Calculated properties

According to r2SCAN+D3(BJ)-ATM, a neutral Ti antisite on the Sc site (TiSc) in LiScTi2O6 in No. 26 (40-atom supercell) has a total magnetization of the cell of 1 Bohr magnetons and a maximum spin magnetic moment on a single atom of 0.673 Bohr magnetons.

According to GGA-PBEsol, a neutral Co interstitial in CaCoF5 in C2/c (28-atom cell) (remark: not the ground state) has a total magnetization of the cell of 17 Bohr magnetons and a maximum spin magnetic moment on a single atom of 2.914 Bohr magnetons.

At the r²SCAN level, O incorporated on the N sublattice (ON) (4-fold site) in LiCaMgSiN3 in No. 12 (substitution level 1/12) shows a total magnetization of the cell of 1 Bohr magnetons and a maximum spin magnetic moment on a single atom of 0.070 Bohr magnetons.

At the GGA-PBEsol level, Sn incorporated on the As sublattice (SnAs) in Ba2ScAsO6 in No. 225 (substitution level 1/4) (remark: doubtful) shows a total magnetization of the cell of 0.274 Bohr magnetons and a maximum spin magnetic moment on a single atom of 0.023 Bohr magnetons.

According to SOGGA, Cu incorporated on the Mg sublattice (CuMg) in MgSc2MnO6 in No. 148 (substitution level 1/4) has a total magnetization of the cell of 13 Bohr magnetons and a maximum spin magnetic moment on a single atom of 2.703 Bohr magnetons.

At the PBEsol+SOC level, Zr incorporated on the vanadium sublattice (Zr_V) in zircon GdVO4 (25% Zr doping) (remark: doubtful) shows a total magnetization of the cell of 26.82 Bohr magnetons, a maximum spin magnetic moment on a single atom of 6.743 Bohr magnetons and a largest absolute orbital contribution to an atom's magnetic moment of 0.020 Bohr magnetons.

According to r2SCAN+D3(BJ), Sc incorporated on the Zr sublattice (ScZr) in ZrRuI6 in No. 157 (substitution level 1/6) has a total magnetization of the cell of 1 Bohr magnetons and a maximum spin magnetic moment on a single atom of 0.265 Bohr magnetons.

According to GGA-PBEsol, a neutral Ge vacancy (VGe) (site 5 of 5) in Sn4Ge5Si7 in No. 156 (48-atom supercell) (remark: doubtful) has a total magnetization of the cell of 0.444 Bohr magnetons and a maximum spin magnetic moment on a single atom of 0.081 Bohr magnetons.

According to GGA-PBEsol, Ta incorporated on the Zr sublattice (TaZr) in Ruddlesden-Popper Ba2ZrO4 in No. 139 (substitution level 1/5) (remark: doubtful) has a total magnetization of the cell of 0.108 Bohr magnetons and a maximum spin magnetic moment on a single atom of 0.018 Bohr magnetons.

According to TASK, Pb incorporated on the W sublattice (PbW) in 2H-WTe2 (substitution level 1/8) (remark: doubtful: the moment doesn't fit the electron count, so bands are partly filled on this k-mesh) has a total magnetization of the cell of 1.869 Bohr magnetons and a maximum spin magnetic moment on a single atom of 0.545 Bohr magnetons.

At the LDA level, Cl incorporated on the Br sublattice (ClBr) (next to 3 Mn) in a sheet of PbMn2Br6 (substitution level 1/18) shows a total magnetization of the cell of 30 Bohr magnetons and a maximum spin magnetic moment on a single atom of 4.786 Bohr magnetons.

At the TM level, Hg incorporated on the Ga sublattice (HgGa) in delafossite CuGaO2 (14.3% Hg doping) (remark: doubtful: the cell isn't fully relaxed) shows a total magnetization of the cell of 1 Bohr magnetons and a maximum spin magnetic moment on a single atom of 0.124 Bohr magnetons.